First-principles data

r²SCAN with HSE06 band edges gives a native O interstitial in hexagonal InYO3 (#185) a (2−/−) CTL above the VBM of 2.19 eV and a (2−/−) CTL below the CBM of 1.38 eV.

r²SCAN+rVV10 with HSE06 band edges predicts that O on the Sb site in BiMgSr2Sb (#36) has a (0/+) CTL above the VBM of 0.69 eV, a (0/+) CTL below the CBM of 0.49 eV, a (−/0) CTL above the VBM of 1.11 eV and a (−/0) CTL below the CBM of 0.07 eV.

HSE predicts that a native O interstitial in MgSO4·H2O (#15) has a (2−/−) CTL above the VBM of 4.35 eV and a (2−/−) CTL below the CBM of 3.32 eV.

HSE gives P on the Si site in Ba2Si5N8 (#31) (Wyckoff position 2a (0, 0.95, 0.69)) a (0/+) CTL above the VBM of 3.94 eV and a (0/+) CTL below the CBM of 0.19 eV.